DFT results

compound; symmetry; case; functional; remark; result
AlBN₂; Cm; (001) in-plane biaxial strain of +1.5%; r2SCAN+rVV10; -; "unit-cell edge length a 5.718 Å; cell parameter along the b axis 2.751 Å; lattice parameter c 4.795 Å; crystal density 2.982 g/cm³; mean NN distance 1.591 Å; shortest N–X distance (X in the first shell) 1.496 Å"
CdZnS2; Pna21; Li on Zn's site; DD-RSH-CAM; further charges may be stable; "trap level Et − Ev (+2/+1) 0.21 eV; trap depth Ec − Et (+2/+1) 3.12 eV; trap level Et − Ev (+1/-1) 0.56 eV; trap depth Ec − Et (+1/-1) 2.77 eV"
Y₂CoRhAl₄; Amm2; -; DFT-r2SCAN; -; "interband imaginary permittivity ε″ at 0.5 eV 59; interband imaginary permittivity ε″ at 0.75 eV 40; interband imaginary permittivity ε″ at 1 eV 28; interband imaginary permittivity ε″ at 1.25 eV 22; interband imaginary permittivity ε″ at 1.5 eV 20; interband imaginary permittivity ε″ at 2 eV 17"
CsGdZnSe3; Cmcm; -; r2SCAN+rVV10; -; "elastic modulus c11 68.5 GPa; elastic modulus c12 16.3 GPa; elastic modulus c13 11.3 GPa; elastic modulus c22 36.8 GPa; elastic modulus c23 11.6 GPa; elastic modulus c33 84.2 GPa"